crystal & symmetry & functional & calculated energy band gap [eV] \\
\hline
KCu2O2 & Cmcm & r2SCAN+U & 1.25 \\